Calculated properties

formula	space group	case	method	remark	result
CaY2Al9	R-3m	-	LDA	-	average DOS within approximately ±0.4 eV of the Fermi level 0.469 states/eV per atom
ZrGaAl2	P4/mmm	-	rSCAN	-	average DOS within approximately ±0.4 eV of the Fermi level 0.420 states/eV per atom
TaW3S5Se3	P3m1	-	BEEF-vdW	-	average DOS within approximately ±0.4 eV of the Fermi level 0.193 states/eV per atom
WMoCo8Al2	P3m1	-	LDA	-	average DOS within approximately ±0.4 eV of the Fermi level 1.398 states/eV per atom; maximum local spin moment 0.000 μ_B
Hf6In5Sb	Cmmm	-	AM05	-	average DOS within approximately ±0.4 eV of the Fermi level 0.635 states/eV per atom
PtSe2	Pa-3	-	GFN1-xTB (tight binding)	-	average DOS within approximately ±0.4 eV of the Fermi level 0.513 states/eV per atom
Pt2CuAl	Pmmm	neutral Pt vacancy, 32-atom cell	HSE03	-	average DOS within approximately ±0.4 eV of the Fermi level 0.212 states/eV per atom
Ti3Nb2Al2C3	R-3m	neutral interstitial N, 40 atoms per supercell	r2SCAN	-	average DOS within approximately ±0.4 eV of the Fermi level 0.376 states/eV per atom
Cr2Au5Si	Pbam	-	optB86b-vdW	not the ground state	average DOS within approximately ±0.4 eV of the Fermi level 0.470 states/eV per atom; near-EF spin polarization 1.42 %; maximum local spin moment 3.452 μ_B
Pt5Ga3	Pbam	uniaxial strain ε = -1% along [001]	r²SCAN+SOC	-	average DOS within approximately ±0.4 eV of the Fermi level 0.282 states/eV per atom
Hf4PdIn	P2/m	-	HSEsol+SOC	-	average DOS within approximately ±0.4 eV of the Fermi level 0.532 states/eV per atom
rocksalt ZrC	-	Ir substitutional on Zr, 1 in every 16 substituted	HSE06	-	average DOS within approximately ±0.4 eV of the Fermi level 0.220 states/eV per atom
V3CrSnTe8	R3m	neutral Te vacancy (next to 1 Cr, 1 Sn and 2 V), 26 atoms per supercell	PBEsol	-	average DOS within approximately ±0.4 eV of the Fermi level 0.539 states/eV per atom; near-EF spin polarization 53.46 %; net spin magnetisation per cell 16.73 μ_B; maximum local spin moment 3.189 μ_B
TiTe2S	P21/m	-	HSE06+D3(BJ)	-	average DOS within approximately ±0.4 eV of the Fermi level 0.171 states/eV per atom; energy relative to the composition-weighted average of TiS3 and TiTe3 in their P21/m forms -3.058 meV/atom
ZrTi2N3	P-3m1	O substitutional on N (site 4 of 4), 1 in every 24 substituted	HSE06	-	average DOS within approximately ±0.4 eV of the Fermi level 0.293 states/eV per atom
Ge3Sb2SeTe5	P1	Bi substituting for Ge (site 2 of 3), 1 in 9	BEEF-vdW	-	average DOS within approximately ±0.4 eV of the Fermi level 0.357 states/eV per atom
Ca2Pd6Ga	C2/m	In substitutional on Pd (11-fold site), 1 in every 24 substituted	HSE06	-	average DOS within approximately ±0.4 eV of the Fermi level 0.253 states/eV per atom
WAl3	Pmm2	neutral W-on-Al antisite (site 2 of 3), 32-atom cell	PBEsol	-	average DOS within approximately ±0.4 eV of the Fermi level 0.381 states/eV per atom
Sc2Co3Fe	P63/mmc	-	r2SCAN	-	average DOS within approximately ±0.4 eV of the Fermi level 0.792 states/eV per atom; near-EF spin polarization -45.13 %; maximum local spin moment 2.751 μ_B
La2MoSTe4	Pm	-	rev-vdW-DF2	-	average DOS within approximately ±0.4 eV of the Fermi level 0.686 states/eV per atom
MgScNi4	F-43m	neutral Sc-on-Mg antisite, 24 atoms per supercell	optB86b-vdW	-	average DOS within approximately ±0.4 eV of the Fermi level 0.811 states/eV per atom
V5Co7	C2/m	-	PBEsol	-	average DOS within approximately ±0.4 eV of the Fermi level 1.264 states/eV per atom
Y2PtZn5	P21/m	neutral Zn vacancy (7-fold site), 32 atoms per supercell	r2SCAN	-	average DOS within approximately ±0.4 eV of the Fermi level 0.493 states/eV per atom
La2Zn3Hg3Si2	C2	-	LDA	-	average DOS within approximately ±0.4 eV of the Fermi level 0.281 states/eV per atom